Computed values

orthorhombic Ca$_6$AuGa$_5$ in #65 was studied in DFT-r2SCAN, where its abs. cross section per particle volume (small sphere in water, 400–700 nm) equals 29 μm²/μm³ and its abs. cross section per particle volume (small sphere in water, 700–1350 nm) equals 5.0 μm²/μm³.

Within DFT-r2SCAN, tetragonal YRh$_4$In$_3$ in #123 is found to have an abs. cross section per particle volume (small sphere in water, 400–700 nm) of 15 μm²/μm³ and an abs. cross section per particle volume (small sphere in water, 700–1350 nm) of 4.8 μm²/μm³.

Within DFT-r2SCAN, monoclinic MgNi$_2$As$_2$ in #12 is found to have an abs. cross section per particle volume (small sphere in water, 400–700 nm) of 17 μm²/μm³ and an abs. cross section per particle volume (small sphere in water, 700–1350 nm) of 6.5 μm²/μm³.

orthorhombic PtCu$_5$Al$_2$ in #55 was studied in DFT-r2SCAN, where its abs. cross section per particle volume (small sphere in water, 400–700 nm) equals 24 μm²/μm³ and its abs. cross section per particle volume (small sphere in water, 700–1350 nm) equals 2.8 μm²/μm³.

MgFe3Rh4 in R-3m was studied in DFT-r2SCAN, where its abs. cross section per particle volume (small sphere in water, 400–700 nm) equals 9.8 μm²/μm³ and its abs. cross section per particle volume (small sphere in water, 700–1350 nm) equals 3.0 μm²/μm³.

Within DFT-r2SCAN, tetragonal GdMo$_2$Al$_4$ in #139 is found to have an abs. cross section per particle volume (small sphere in water, 400–700 nm) of 15 μm²/μm³ and an abs. cross section per particle volume (small sphere in water, 700–1350 nm) of 5.5 μm²/μm³.

rhombohedral La$_8$Ir$_3$PdTe$_4$ in #166 was studied in r2SCAN+rVV10, where its abs. cross section per particle volume (small sphere in water, 400–700 nm) equals 8.1 μm²/μm³ and its abs. cross section per particle volume (small sphere in water, 700–1350 nm) equals 9.6 μm²/μm³.

Within DFT-r2SCAN, orthorhombic Mg$_5$PdAg$_6$ in #71 is found to have an abs. cross section per particle volume (small sphere in water, 400–700 nm) of 19 μm²/μm³ and an abs. cross section per particle volume (small sphere in water, 700–1350 nm) of 1.4 μm²/μm³.

Within DFT-r2SCAN, trigonal Ca$_2$MgAu$_6$ in #164 is found to have an abs. cross section per particle volume (small sphere in water, 400–700 nm) of 31 μm²/μm³ and an abs. cross section per particle volume (small sphere in water, 700–1350 nm) of 3.9 μm²/μm³.

monoclinic Ba$_2$Au$_6$GeSi in #12 was studied in DFT-r2SCAN, where its abs. cross section per particle volume (small sphere in water, 400–700 nm) equals 24 μm²/μm³ and its abs. cross section per particle volume (small sphere in water, 700–1350 nm) equals 6.3 μm²/μm³.

rhombohedral Sc$_{12}$NbC$_7$ in #148 was studied in DFT-r2SCAN, where its abs. cross section per particle volume (small sphere in water, 400–700 nm) equals 20 μm²/μm³ and its abs. cross section per particle volume (small sphere in water, 700–1350 nm) equals 6.8 μm²/μm³.

Within DFT-r2SCAN, orthorhombic Sr$_3$MgAl in #63 is found to have an abs. cross section per particle volume (small sphere in water, 400–700 nm) of 36 μm²/μm³ and an abs. cross section per particle volume (small sphere in water, 700–1350 nm) of 7.1 μm²/μm³.

cubic CaLaAuGe in #216 was studied in DFT-r2SCAN, where its abs. cross section per particle volume (small sphere in water, 400–700 nm) equals 17 μm²/μm³ and its abs. cross section per particle volume (small sphere in water, 700–1350 nm) equals 6.1 μm²/μm³.

Within DFT-r2SCAN, CaBe2Ge2-type YIr$_2$Si$_2$ is found to have an abs. cross section per particle volume (small sphere in water, 400–700 nm) of 18 μm²/μm³ and an abs. cross section per particle volume (small sphere in water, 700–1350 nm) of 6.6 μm²/μm³.

Within DFT-r2SCAN, tetragonal RhIrGa$_4$ in #141 is found to have an abs. cross section per particle volume (small sphere in water, 400–700 nm) of 24 μm²/μm³ and an abs. cross section per particle volume (small sphere in water, 700–1350 nm) of 2.8 μm²/μm³.

Within DFT-r2SCAN, tetragonal Pt$_9$GaSn$_2$ in #123 is found to have an abs. cross section per particle volume (small sphere in water, 400–700 nm) of 9.5 μm²/μm³ and an abs. cross section per particle volume (small sphere in water, 700–1350 nm) of 2.1 μm²/μm³.